Calculations on Nb4Mo [I4/m, No. 87] with r²SCAN yield a Nb–Mo nearest-neighbor distance of 2.79 angstrom. Calculations on Ba2PdAg [P2_1/m, No. 11] with r²SCAN yield a Pd–Ag nearest-neighbor distance of 2.92 angstrom and a Ba–Pd nearest-neighbor distance of 3.36 angstrom. With r²SCAN, we obtain for BaSr12Ca6 [R-3, No. 148] a distance between nearest strontium atoms of 4.08 angstrom, a Sr–Ca nearest-neighbor distance of 4.11 angstrom and a Ba–Sr nearest-neighbor distance of 4.29 angstrom. Calculations on Sc2CuGa [P4/mmm, No. 123] with r²SCAN yield a Sc–Cu nearest-neighbor distance of 2.80 angstrom and a Sc–Ga nearest-neighbor distance of 2.90 angstrom.